At the HSEsol+SOC level, GaLa2O2 [I4/mmm, #139] shows a mean density of states in a window of roughly ±0.2 eV centred on EF of 0.729 states/eV per atom.
At the DD-RSH-CAM level, O vacancy in CdCON2H4Cl2 [P-1] (remark: further charges may be stable) shows an ε(0/+2) − Ev of 2.75 eV and an Ec − ε(0/+2) of 4.61 eV.
At the HSEsol level, HfMo6Ta5 [Immm, #71] shows a mean density of states in a window of roughly ±0.4 eV centred on EF of 0.780 states/eV per atom.
According to r²SCAN, BiNaTe4Y4 [R-3m, #166] has an electrical resistivity due to phonon scattering at 300 K in the direction of highest conductivity, calculated with r²SCAN of 41.73 μΩ·cm, a ratio of the largest to the smallest principal resistivity calculated with r2SCAN of 12.10, a phonon contribution to the resistivity at 77 K (Ziman formula, r2SCAN meta-GGA) of 12.05 μΩ·cm, a r2SCAN phonon-limited TCR at 300 K of 0.346 % per K, a r2SCAN Drude scattering time τ at 300 K of 8.5 fs and an intraband plasma energy at the r2SCAN level of 3.09 eV.